Al6AsP5 [Cm] was studied in DFT (LDA), where its conventional cell volume (Z = 2) equals 490.8 Å³ and its volume per atom equals 20.45 Å³. Tm2Co3Ga9 [Cmcm] was studied in DFT-r2SCAN, where its conventional cell volume (Z = 4) equals 845.0 Å³ and its volume per atom equals 15.09 Å³. ordered Ge0.25Si0.75O2 [C2] was studied in MACE-MPA-0+D3(BJ) (machine-learned potential), where its conventional cell volume (24 atoms) equals 342.1 Å³. Within WC, Sr2RhPt3Si4 [P-4m2] is found to have a conventional cell volume of 179.4 Å³ and a number of atoms in the cell of 10. HgHf2Zr2N3 [P63/mmc] was studied in DFT-r2SCAN, where its conventional cell volume equals 229.6 Å³ and its number of formula units Z equals 2. Pt2PdCoSi4 [Pm] was studied in DFT-PBEsol, where its conventional cell volume equals 111.1 Å³, its number of formula units Z equals 1 and its volume per atom equals 13.89 Å³. Within PET-MAD-S 1.6 (machine-learned potential), La4PSbBi2 [P2/m] is found to have a conventional cell volume (8 atoms) of 270.8 Å³. Sr2BiSbO6 [R-3] was studied in DFT-r2SCAN, where its conventional cell volume (hexagonal axes, 30 atoms) equals 445.1 Å³. NiSiO3 [R-3] was studied in DFT-r2SCAN, where its conventional cell volume (hexagonal axes, 30 atoms) equals 261.0 Å³. Within MEAM (force field), Ca4Mg3 [R-3] is found to have a conventional cell volume (hexagonal axes) of 1344 Å³ and a number of atoms in the cell of 42. Within DFT-PBEsol, MnGe [P213] is found to have a conventional cell volume of 102.6 Å³ and a number of atoms in the cell of 8. Sn8Bi2AsP3 [Pm] was studied in MACE-MPA-0 (machine-learned potential) (remark: doubtful: it relaxed to a cell whose proportions differ from the given one's by over 8%), where its conventional cell volume equals 370.4 Å³, its number of atoms in the cell equals 14 and its volume per atom equals 26.46 Å³. Within DFT-PBEsol, CaZrNi6B [P4mm] is found to have a conventional cell volume of 111.8 Å³ and a number of atoms in the cell of 9. Within vdW-DF3-opt1, K2PtS2 [Cmc21] is found to have a conventional cell volume of 479.3 Å³ and a number of formula units Z of 4. Within SCAN+rVV10, LuIn2AuO6 [P-1] is found to have a conventional cell volume (10 atoms) of 125.5 Å³ and a volume per atom of 12.55 Å³. Within DFT-HSE06, Rb3TcO4 [I-42m] is found to have a conventional cell volume (16 atoms) of 346.6 Å³ and a volume per atom of 21.66 Å³. Within DFT-PBE, GeSi2N4 [Cc] is found to have a conventional cell volume of 292.6 Å³, a number of atoms in the cell of 28 and a volume per atom of 10.45 Å³. Ca2W3O8 [Cm] was studied in r²SCAN+U, where its conventional cell volume (Z = 2) equals 328.1 Å³. Within r²SCANh, Ag8Cd3Zn12Ga8SnS32 [P1] is found to have a conventional cell volume of 1367 Å³ and a number of formula units Z of 1. TiPt3S6Se2 [P3m1] was studied in GFN1-xTB (tight binding), where its conventional cell volume (12 atoms) equals 205.1 Å³. h-LuMnO3 [P63cm] was studied in r²SCAN0, where its conventional cell volume (Z = 6) equals 354.0 Å³. Within r²SCAN+rVV10, TlCu4Se3 [P4/mmm] is found to have a conventional cell volume (8 atoms) of 151.5 Å³. Within r²SCAN+rVV10, C18H15NO5 [Cc] is found to have a conventional cell volume (156 atoms) of 1505 Å³. Within SCAN, scheelite SrWO4 [I41/a] is found to have a conventional cell volume of 350.7 Å³ and a number of atoms in the cell of 24.